First-principles data

crystal, space group, functional, result
Mg3Sn2O7, Cmc21, DFT (r2SCAN), unit-cell volume (Z = 4) 529.4 Å³; volume per atom 11.03 Å³
Ga4Te3Se3, P1, hybrid DFT (HSE06), unit-cell volume 291.4 Å³; number of formula units Z 1
trigonal SrMgAu₂Sn₂, "P3̄m1, #164", DFT (r2SCAN), unit-cell volume (Z = 1) 144.6 Å³
cubic CoTi, "Pm3̄m, #221", PET-OMat-S (machine-learned potential), unit-cell volume 26.52 Å³; number of atoms in the cell 2
orthorhombic WMo₂, "Cmme, #67", PET-OMat-S (machine-learned potential), unit-cell volume (Z = 4) 191.1 Å³
β-germanium(IV) nitride, "P6₃/m, #176", r²SCAN+rVV10, unit-cell volume 171.6 Å³; number of formula units Z 2; volume per atom 12.26 Å³
tetragonal gallium antimonide, "P4₂/mnm, #136", DFT (PBEsol), unit-cell volume (8 atoms) 241.5 Å³; volume per atom 30.19 Å³
orthorhombic ScCuSnS₃, "Cmc2₁, #36", hybrid DFT (HSE06), unit-cell volume (Z = 4) 492.3 Å³; volume per atom 20.51 Å³
orthorhombic TaPtSi, "Pnma, #62", DFT (r2SCAN), unit-cell volume 181.0 Å³; number of atoms in the cell 12
cubic Mg₆In₂N, "Fm3̄m, #225", DFT (PBEsol), unit-cell volume 684.1 Å³; number of atoms in the cell 36
monoclinic Ca₂Pt₃O₈, "C2/m, #12", DFT (r2SCAN), unit-cell volume (Z = 2) 340.6 Å³
monoclinic HfSn₃O₈, "C2/m, #12", DFT (PBEsol), unit-cell volume 293.9 Å³; number of atoms in the cell 24; volume per atom 12.25 Å³
trigonal NbVO₄F₂, "P3₂21, #154", r²SCAN+rVV10, unit-cell volume (48 atoms) 601.4 Å³; volume per atom 12.53 Å³
hexagonal TiMoSe₂Te₂, "P6̄m2, #187", PBE+D3(BJ), unit-cell volume (6 atoms) 133.9 Å³
BaFe2Ge2, I4/mmm, DFT (r2SCAN), unit-cell volume 216.9 Å³; number of formula units Z 2; volume per atom 21.69 Å³
tetragonal Ca₂IrCuC, "P4/mmm, #123", DFT (r2SCAN), unit-cell volume (Z = 1) 98.09 Å³; volume per atom 19.62 Å³
rhombohedral Ti₄BiSb₃, "R3, #146", DFT (PBEsol), unit-cell volume (hexagonal axes) 468.6 Å³; number of atoms in the cell 24
trigonal SnCl₃, "P31c, #159", r²SCAN+rVV10, unit-cell volume (16 atoms) 459.4 Å³; volume per atom 28.71 Å³
orthorhombic Ca₂LaAuSe₄, "Cmmm, #65", PET-OMAD-S (machine-learned potential), unit-cell volume (Z = 2) 406.3 Å³; volume per atom 25.39 Å³
orthorhombic Cd₄ZnS₅, "Imm2, #44", DFT (PBE), unit-cell volume 494.8 Å³; number of formula units Z 2
Y4Si3Ge5, C2, BEEF-vdW, unit-cell volume 506.2 Å³; number of atoms in the cell 24
monoclinic SrIn₂USe₄, "P2/m, #10", r²SCAN+rVV10, unit-cell volume 239.9 Å³; number of atoms in the cell 8
Sn2Si3C2Ge3, R3m, PET-MAD-S 1.6 (machine-learned potential), unit-cell volume (hexagonal axes) 572.8 Å³; number of formula units Z 3
rhombohedral Hg₇Se₆Te, "R3m, #160", DFT (PBEsol), unit-cell volume (hexagonal axes) 1244 Å³; number of formula units Z 3; volume per atom 29.62 Å³
rhombohedral CsYAc₂Sb₂Te₂, "R3̄m, #166", r²SCAN+rVV10, unit-cell volume (hexagonal axes) 943.9 Å³; number of atoms in the cell 24; volume per atom 39.33 Å³
monoclinic manganese iodide, "C2/m, #12", r²SCAN+rVV10, unit-cell volume (Z = 2) 200.3 Å³
cubic Sc₄As₃Se, "Pm3̄m, #221", HSEsol, unit-cell volume (Z = 1) 158.0 Å³; volume per atom 19.76 Å³
Mo₃AlC₂ MAX phase, -, DFT (r2SCAN), unit-cell volume 149.1 Å³; number of atoms in the cell 12; volume per atom 12.42 Å³
rhombohedral Cu₂AgIn₄, "R3̄m, #166", HISS, unit-cell volume (hexagonal axes) 441.0 Å³; number of formula units Z 3
orthorhombic La₂Co₂PbGe₃Si₂, "Iba2, #45", DFT (r2SCAN), unit-cell volume (40 atoms) 770.1 Å³
Zr3N4, Fd-3m, DFT (PBEsol), unit-cell volume 750.5 Å³; number of formula units Z 8
rock-salt SrO, Fm-3m, hybrid DFT (HSE06), unit-cell volume (Z = 4) 136.9 Å³